{"compound": "Ba4Mo3O10", "space_group": "I4/mmm", "method": "r²SCAN", "conventional cell volume (34 atoms) [Å³]": 486.5}
{"compound": "zirconium tritelluride (ZrTe3)", "space_group": "P21/m", "method": "GGA-PBE", "conventional cell volume (8 atoms) [Å³]": 247.7}
{"compound": "Sc18Hf4Zn41", "space_group": "P1", "method": "r²SCAN", "volume of the conventional unit cell [Å³]": 1081, "number of formula units Z": 1}
{"compound": "SrCa(CO3)2", "space_group": "Pmc21", "method": "r²SCAN+rVV10", "unit cell volume [Å³]": 242.4, "number of formula units Z": 2}
{"compound": "In4PbGe3Te4", "space_group": "Pm", "method": "PET-OMat-S+D3(BJ) (machine-learned potential)", "volume of the conventional unit cell [Å³]": 391.8, "number of atoms in the cell": 12, "volume per atom [Å³]": 32.65}
{"compound": "Cs2Ni3P2I2", "space_group": "Fmm2", "method": "LDA", "unit cell volume [Å³]": 936.5, "number of atoms in the cell": 36}
{"compound": "InAl2P2As", "space_group": "P3m1", "method": "GFN1-xTB (tight binding)", "unit cell volume (6 atoms) [Å³]": 137.6}
{"compound": "Y6RhTe2", "space_group": "P-62m", "method": "r²SCAN+rVV10", "unit cell volume [Å³]": 240.0, "number of atoms in the cell": 9, "volume per atom [Å³]": 26.67}